Mg₆MnSe₈ (space group Fm-3m) by DFT (r2SCAN) -> electron density of states mass 0.65 m_e, effective density of conduction states at 300 K 1.3e+19 per cm³, distance to the next conduction band of its spin 0.44 eV, hole mass 1.2 m_e, hole density of states mass 4.1 m_e, effective density of valence states at 300 K 2.1e+20 per cm³
CaInVF₆ (space group P312), neutral H interstitial, 27-atom cell by hybrid DFT (HSE06) -> computed gap between filled and empty levels 0.090 eV, net spin moment of the cell 7 μB, largest spin moment on one atom 2.009 μB
Ta16Ru7 (space group I4/mmm), (001) surface by DFT (r2SCAN) (remark: on (001), next to Ru) -> barrier to splitting adsorbed H2 in r2SCAN 0.13 eV, transition-state energy for splitting H2 in r2SCAN -0.57 eV, energy of H2's fragments side by side in r2SCAN -0.85 eV
Sc2Pd3Sn2 (space group R3m) by DFT (r2SCAN) -> plasma frequency 3.64 eV, rms Fermi velocity 3.81 ×10⁵ m/s, resistivity times mean free path 15.2 ×10⁻¹⁶ Ω m², lowest plasma frequency 3.43 eV, highest plasma frequency 3.74 eV, resistivity times mean free path along best axis 14.5 ×10⁻¹⁶ Ω m²
Cs₂BaFeI₅F (space group Cm) by r2SCAN+U -> net magnetic moment 0.00 μB per atom
CaCu₂O₄ (space group I4₁/a), Y on the Ca site, in equilibrium with the phases into which the crystal would decompose by r2SCAN with HSE06 band edges (remark: further charges may be stable) -> formation energy with Fermi level in mid gap -0.83 eV
Ca₂PtGe₂Si (space group Fmmm) by DFT (r2SCAN) -> mean interband ε2 from 800 to 2500 nm 19
SmIrPt (space group Imma), on the lattice of LaIrPt by SevenNet-l3i5 (machine-learned potential) -> lowest optical phonon at the zone centre (negative if imaginary) 38.36 cm⁻¹
CsIrTeO₆ (space group Imma) by DFT (r2SCAN) -> mean Bader charge (Cs) 0.92 e, mean Bader charge (Ir) 2.16 e, mean Bader charge (Te) 3.42 e, mean Bader charge (O) -1.08 e
tetragonal CaMoO₄ (001)/orthorhombic LaBO₃ (101) heterojunction by r2SCAN+rVV10 with HSE06 band edges -> valence offset (film less substrate) -0.53 eV, conduction offset (film less substrate) -2.44 eV
YRu₄Sn₆ (space group I-42m) by DFT (r2SCAN) -> bulk modulus 131 GPa
Sr₂Zn₁₅Al₂ (space group R-3m) by DFT (r2SCAN) -> states at the Fermi level per eV per atom of its element (Sr 4d) 0.47, states at the Fermi level per eV per atom of its element (Zn 3d) 0.005, states at the Fermi level per eV per atom of its element (Al 3p) 0.20
CaCu6O8 (space group Fm-3m) by DFT (r2SCAN) -> rms displacement along one axis at 298 K (Ca) 0.071 Å, rms displacement along one axis at 298 K (Cu) 0.072 Å, rms displacement along one axis at 298 K (O) 0.079 Å
MgLaPd₂Ga (space group I-4m2) by DFT (LDA) -> computed band gap 0.00 eV
Sc₂Ru₆BC (space group Fm-3m) by DFT (r2SCAN) -> colour CIELAB (L*) 71, colour CIELAB (a*) 6, colour CIELAB (b*) -12, colour CIELAB (C*) 14
IrCuC₄ (space group Cmmm) by HISS -> density of states within about 0.2 eV of the Fermi level 0.221 states/eV per atom
CuZn₃InS₅ (space group P1) by DFT (r2SCAN) -> nearest neighbours (Cu–S) 2.29 Å, nearest neighbours (Zn–S) 2.30 Å, nearest neighbours (In–S) 2.46 Å
diamond cubic Si (space group Fd-3m), Au on Si's site next to Te on Si's site by DFT (r2SCAN) -> transition level above valence band (+1/0) 0.30 eV, transition level above valence band (0/-1) 0.71 eV
RhIn₅ (space group Pmma), neutral In vacancy defect (site 1 of 4), 24-atom cell, Rh-rich by DFT (PBEsol) -> formation energy 0.84 eV
Ta3SBr7 (space group Cm) by r2SCAN+rVV10 -> hole mass (at 19° from c) 5.9 m_e, hole mass (along b) 7.4 m_e, hole mass (at 19° from the normal to the bc plane) 9.8 m_e
Pt₃In₂Ge (space group Cmcm) by DFT (r2SCAN) -> electrons per atom (filled shells, Pt 5d) 9.0, band centre from the Fermi level (filled shells, Pt 5d) -3.67 eV, electrons per atom (filled shells, In 5s) 1.2, band centre from the Fermi level (filled shells, In 5s) -5.90 eV, electrons per atom (filled shells, In 5p) 1.9, band centre from the Fermi level (filled shells, In 5p) -3.93 eV
LiGaBr4 (space group P21/c), (010) surface, ending in Li over Br by r2SCAN+rVV10 -> surface energy 0.19 J/m²
VWRu2 (space group P4/mmm) by DFT (r2SCAN) -> permittivity at 633 nm (ε1) 4.0, permittivity at 633 nm (ε2) 39
CrBr₂·2H₂O (space group C2/m) by r2SCAN+U+rVV10 -> net magnetic moment 0.44 μB per atom
Tl₂ErBr₅ (space group C2/c) by r2SCAN+rVV10 shifted to the HSE06 gap -> refractive index at 589 nm (nearly perpendicular to the bc plane) 2.11, refractive index at 589 nm (at 5° from c) 2.14, refractive index at 589 nm (along b) 2.15
BaMgNiF₆ (space group P-31c) by r2SCAN+U -> net magnetic moment 0.22 μB per atom
CrWO₃ (space group P2₁/c) by r2SCAN+U -> rms displacement along one axis at 0 K (Cr) 0.037 Å, rms displacement along one axis at 0 K (W) 0.027 Å, rms displacement along one axis at 0 K (O) 0.053 Å
C₁₃H₁₃FN₂O₃ (space group P-1) by r2SCAN+rVV10 -> field gradient Vzz (F) 27.6 ×10²¹ V/m², field gradient's asymmetry (F) 0.17
Cu₂GaF₆ (space group Pnnm), (100) slab, outermost layer 2 F, subsurface F by DFT (r2SCAN) -> work function 5.91 eV
Nd₅Ru₁₉P₁₂ (space group P-62m), 99Ru Mössbauer spectrum by DFT (r2SCAN) -> mean isomer shift against Ru metal -0.41 mm/s
MoFePt₁₄ (space group P4/mmm), neutral Mo on the Pt site (site 3 of 5), 32-atom cell, from the pure elements by PET-OMat-S (machine-learned potential) -> formation energy -1.01 eV
defect chalcopyrite zinc indium telluride by r2SCAN+rVV10 -> hole mass (in the ab plane) 0.48 m_e, hole mass (along c) 0.57 m_e